DFT results

| Compound | Symmetry | Theory | Result |
|---|---|---|---|
| monoclinic La6RuIr2Br3 | C2/m | r2SCAN+rVV10 | 5d-projected electron count per La site in the occupied bands 2.0; mean energy of the filled lanthanum 5d states measured from the Fermi level -2.29 eV; 4f-projected electron count per La site in the occupied bands 0.2; mean energy of the filled lanthanum 4f states measured from the Fermi level -2.17 eV; 4d-projected electron count per Ru site in the occupied bands 7.5; mean energy of the filled ruthenium 4d states measured from the Fermi level -1.78 eV |
| rhombohedral PbY3O6 | R-3 | r2SCAN | 2p-projected electron count per O site in the occupied bands 4.9; occupied O 2p band centre relative to the VBM -2.65 eV |
| orthorhombic Cu3Te2S | Cmcm | r2SCAN | 3d-projected electron count per Cu site in the occupied bands 9.7; mean energy of the filled copper 3d states measured from the Fermi level -2.48 eV; 5s-projected electron count per Te site in the occupied bands 1.8; mean energy of the filled tellurium 5s states measured from the Fermi level -11.75 eV; 5p-projected electron count per Te site in the occupied bands 4.4; mean energy of the filled tellurium 5p states measured from the Fermi level -3.38 eV |
| monoclinic KCoRhCl6 | C2 | r2SCAN+U+rVV10 | 3p-projected electron count per K site in the occupied bands 6.0; occupied K 3p band centre relative to the VBM -12.22 eV; 3d-projected electron count per Co site in the occupied bands 7.2; occupied Co 3d band centre relative to the VBM -3.31 eV; 4d-projected electron count per Rh site in the occupied bands 7.6; occupied Rh 4d band centre relative to the VBM -2.03 eV |
| Y2BiIrO8 | Cmmm | r2SCAN | 4d-projected electron count per Y site in the occupied bands 1.1; occupied Y 4d band centre relative to the VBM -3.23 eV; 6s-projected electron count per Bi site in the occupied bands 1.2; occupied Bi 6s band centre relative to the VBM -9.35 eV; 6p-projected electron count per Bi site in the occupied bands 1.1; occupied Bi 6p band centre relative to the VBM -4.57 eV |
| orthorhombic YAg6Zn6 | Immm | r2SCAN | 4d-projected electron count per Y site in the occupied bands 2.5; mean energy of the filled yttrium 4d states measured from the Fermi level -2.29 eV; 4d-projected electron count per Ag site in the occupied bands 9.8; mean energy of the filled silver 4d states measured from the Fermi level -5.17 eV; 3d-projected electron count per Zn site in the occupied bands 10; mean energy of the filled zinc 3d states measured from the Fermi level -7.72 eV |
| tetragonal La5IrIn | P4/mmm | r2SCAN | 5s-projected electron count per In site in the occupied bands 1.2; mean energy of the filled indium 5s states measured from the Fermi level -5.26 eV; 5p-projected electron count per In site in the occupied bands 2.2; mean energy of the filled indium 5p states measured from the Fermi level -1.25 eV |
| monoclinic Ba8PtAu2 | C2/m | r2SCAN | 5p-projected electron count per Ba site in the occupied bands 6.0; mean energy of the filled barium 5p states measured from the Fermi level -14.58 eV; 5d-projected electron count per Pt site in the occupied bands 9.5; mean energy of the filled platinum 5d states measured from the Fermi level -3.17 eV; 5d-projected electron count per Au site in the occupied bands 9.9; mean energy of the filled gold 5d states measured from the Fermi level -4.72 eV |
| orthorhombic La2Rh3Ge5 | Ibam | r2SCAN | 4s-projected electron count per Ge site in the occupied bands 1.4; mean energy of the filled germanium 4s states measured from the Fermi level -8.86 eV; 4p-projected electron count per Ge site in the occupied bands 2.7; mean energy of the filled germanium 4p states measured from the Fermi level -3.36 eV |
| orthorhombic LaGaOS2 | Pca21 | r2SCAN | 5d-projected electron count per La site in the occupied bands 1.3; occupied La 5d band centre relative to the VBM -2.30 eV; 4f-projected electron count per La site in the occupied bands 0.2; occupied La 4f band centre relative to the VBM -1.44 eV; 4s-projected electron count per Ga site in the occupied bands 1.0; occupied Ga 4s band centre relative to the VBM -7.66 eV |
| Ti8C4N3 | C2/m | r2SCAN | 3d-projected electron count per Ti site in the occupied bands 2.6; mean energy of the filled titanium 3d states measured from the Fermi level -3.31 eV; 2p-projected electron count per C site in the occupied bands 3.4; mean energy of the filled carbon 2p states measured from the Fermi level -3.63 eV; 2p-projected electron count per N site in the occupied bands 4.2; mean energy of the filled nitrogen 2p states measured from the Fermi level -4.95 eV |
| C15 ScAl2 | Fd-3m | r2SCAN | 3d-projected electron count per Sc site in the occupied bands 1.9; mean energy of the filled scandium 3d states measured from the Fermi level -1.42 eV; 3p-projected electron count per Al site in the occupied bands 2.4; mean energy of the filled aluminum 3p states measured from the Fermi level -3.41 eV |
| tetragonal Ba2PdGa3Ge4 | P-4m2 | r2SCAN | 4p-projected electron count per Ga site in the occupied bands 2.2; mean energy of the filled gallium 4p states measured from the Fermi level -4.22 eV; 4s-projected electron count per Ge site in the occupied bands 1.4; mean energy of the filled germanium 4s states measured from the Fermi level -8.48 eV; 4p-projected electron count per Ge site in the occupied bands 2.9; mean energy of the filled germanium 4p states measured from the Fermi level -3.17 eV |
| C24H16Cl4Hg2N6 | P-1 | r2SCAN+rVV10 | 1s-projected electron count per H site in the occupied bands 0.7; occupied H 1s band centre relative to the VBM -5.72 eV; 3p-projected electron count per Cl site in the occupied bands 5.6; occupied Cl 3p band centre relative to the VBM -1.33 eV |
| Ca2Zn3Al6 | P-62m | r2SCAN | 3d-projected electron count per Zn site in the occupied bands 9.9; mean energy of the filled zinc 3d states measured from the Fermi level -7.69 eV; 3p-projected electron count per Al site in the occupied bands 2.7; mean energy of the filled aluminum 3p states measured from the Fermi level -3.08 eV |
| tetragonal LaPd2O4 | I41/a | r2SCAN | 2p-projected electron count per O site in the occupied bands 4.8; mean energy of the filled oxygen 2p states measured from the Fermi level -3.35 eV |
| cubic V6CrSi | Pm-3 | r2SCAN | 3d-projected electron count per V site in the occupied bands 4.0; mean energy of the filled vanadium 3d states measured from the Fermi level -1.56 eV; 3d-projected electron count per Cr site in the occupied bands 5.1; mean energy of the filled chromium 3d states measured from the Fermi level -1.84 eV; 3p-projected electron count per Si site in the occupied bands 3.2; mean energy of the filled silicon 3p states measured from the Fermi level -3.67 eV |
| orthorhombic CuTiTaS4 | Imma | r2SCAN | 3d-projected electron count per Cu site in the occupied bands 9.7; mean energy of the filled copper 3d states measured from the Fermi level -2.90 eV; 3d-projected electron count per Ti site in the occupied bands 2.7; mean energy of the filled titanium 3d states measured from the Fermi level -3.01 eV; 5d-projected electron count per Ta site in the occupied bands 3.7; 3p-projected electron count per S site in the occupied bands 4.7 |
| monoclinic RbGeSbS4 | P21/c | r2SCAN+rVV10 | 4p-projected electron count per Rb site in the occupied bands 6.0; occupied Rb 4p band centre relative to the VBM -10.19 eV; 4s-projected electron count per Ge site in the occupied bands 1.2; occupied Ge 4s band centre relative to the VBM -10.02 eV; 4p-projected electron count per Ge site in the occupied bands 2.2; 5s-projected electron count per Sb site in the occupied bands 1.9 |
| tetragonal Cu7Ag | P4/mmm | r2SCAN | 3d-projected electron count per Cu site in the occupied bands 9.8; mean energy of the filled copper 3d states measured from the Fermi level -2.93 eV; 4d-projected electron count per Ag site in the occupied bands 9.8; mean energy of the filled silver 4d states measured from the Fermi level -5.50 eV |
| orthorhombic Ba2OsO5 | Pnma | r2SCAN | 5p-projected electron count per Ba site in the occupied bands 5.9; occupied Ba 5p band centre relative to the VBM -12.01 eV; 5d-projected electron count per Os site in the occupied bands 5.0; occupied Os 5d band centre relative to the VBM -5.30 eV; 2p-projected electron count per O site in the occupied bands 5.0; occupied O 2p band centre relative to the VBM -3.52 eV |
| tetragonal SrZnAsF | P4/nmm | r2SCAN | 3d-projected electron count per Zn site in the occupied bands 10; occupied Zn 3d band centre relative to the VBM -7.29 eV; 4s-projected electron count per As site in the occupied bands 1.8; occupied As 4s band centre relative to the VBM -10.61 eV; 4p-projected electron count per As site in the occupied bands 4.8; occupied As 4p band centre relative to the VBM -2.42 eV |
| monoclinic CaYP7O20 | C2/c | r2SCAN | 4d-projected electron count per Y site in the occupied bands 1.1; occupied Y 4d band centre relative to the VBM -3.54 eV; 3p-projected electron count per P site in the occupied bands 1.1; occupied P 3p band centre relative to the VBM -5.79 eV; 2p-projected electron count per O site in the occupied bands 5.0; occupied O 2p band centre relative to the VBM -2.86 eV |
| cubic LaYAuZn | F-43m | r2SCAN | 5d-projected electron count per La site in the occupied bands 2.7; mean energy of the filled lanthanum 5d states measured from the Fermi level -2.18 eV; 4f-projected electron count per La site in the occupied bands 0.2; mean energy of the filled lanthanum 4f states measured from the Fermi level -1.61 eV; 4d-projected electron count per Y site in the occupied bands 2.0; mean energy of the filled yttrium 4d states measured from the Fermi level -2.09 eV |
| triclinic TiSn4O10 | P-1 | r2SCAN | 2p-projected electron count per O site in the occupied bands 5.0; occupied O 2p band centre relative to the VBM -2.54 eV |
| triclinic C22H36N2O8S2 | P-1 | r2SCAN+rVV10 | 2p-projected electron count per N site in the occupied bands 3.9; occupied N 2p band centre relative to the VBM -7.28 eV; 3p-projected electron count per S site in the occupied bands 1.5; occupied S 3p band centre relative to the VBM -6.74 eV |
| monoclinic LaAlSe3 | C2/m | r2SCAN+rVV10 | 5d-projected electron count per La site in the occupied bands 1.7; 4f-projected electron count per La site in the occupied bands 0.2; occupied La 4f band centre relative to the VBM -1.50 eV; 3p-projected electron count per Al site in the occupied bands 1.7; 4p-projected electron count per Se site in the occupied bands 4.7; occupied Se 4p band centre relative to the VBM -2.30 eV |
| orthorhombic Sc5In2Si2 | Cmce | r2SCAN | 3p-projected electron count per Si site in the occupied bands 3.3; mean energy of the filled silicon 3p states measured from the Fermi level -2.76 eV |
| Mo2CoPt | Pmm2 | r2SCAN | 4d-projected electron count per Mo site in the occupied bands 5.3; mean energy of the filled molybdenum 4d states measured from the Fermi level -2.72 eV; 3d-projected electron count per Co site in the occupied bands 7.7; mean energy of the filled cobalt 3d states measured from the Fermi level -2.32 eV; 5d-projected electron count per Pt site in the occupied bands 8.7; mean energy of the filled platinum 5d states measured from the Fermi level -4.65 eV |
| orthorhombic La6Ag5In | Cmmm | r2SCAN | 5s-projected electron count per In site in the occupied bands 1.2; mean energy of the filled indium 5s states measured from the Fermi level -5.45 eV; 5p-projected electron count per In site in the occupied bands 2.2; mean energy of the filled indium 5p states measured from the Fermi level -1.45 eV |
| tetragonal Ac2NiO4 | I4/mmm | r2SCAN+U | 2p-projected electron count per O site in the occupied bands 4.8; occupied O 2p band centre relative to the VBM -2.57 eV |
| tetragonal Y5Ge2Sb | I4/mcm | r2SCAN | 4d-projected electron count per Y site in the occupied bands 2.0; mean energy of the filled yttrium 4d states measured from the Fermi level -1.86 eV; 4s-projected electron count per Ge site in the occupied bands 1.4; mean energy of the filled germanium 4s states measured from the Fermi level -8.47 eV; 4p-projected electron count per Ge site in the occupied bands 3.2; mean energy of the filled germanium 4p states measured from the Fermi level -2.25 eV |